* Hf4AgIn3 (I4/mmm): BEEF-vdW unit-cell volume 341.7 Å³, number of formula units Z 2, volume per atom 21.36 Å³
* HfNb3Si4 (#47): DFT (PBEsol) unit-cell volume (Z = 1) 126.3 Å³
* NiRhPt4Al6 (I4/mmm): BEEF-vdW unit-cell volume 345.7 Å³, number of atoms in the cell 24
* TaWC2 (P4/mmm): r2SCAN meta-GGA unit-cell volume 43.11 Å³, number of formula units Z 1, volume per atom 10.78 Å³
* Al3Ba2Cd4Cu (#115): DFT (PBEsol) unit-cell volume 243.8 Å³, number of atoms in the cell 10
* B2F7NO2 (#15): r2SCAN+rVV10 unit-cell volume 570.2 Å³, number of atoms in the cell 48
* full-Heusler AlCo2Mn: DFT (PBEsol) unit-cell volume 177.9 Å³, number of formula units Z 4
* BeS2 (#66): PET-OMat-S (machine-learned potential) unit-cell volume 252.7 Å³, number of formula units Z 4
* HfNbO8Zr2 (#139): DFT (PBEsol) unit-cell volume (Z = 2) 254.1 Å³
* LiNaTe (#62): DFT (PBEsol) unit-cell volume (Z = 4) 288.1 Å³
* perovskite FKO2Ti: r2SCAN+rVV10 unit-cell volume (5 atoms) 60.35 Å³
* AlHfPt (#194): HISS unit-cell volume 103.1 Å³, number of formula units Z 2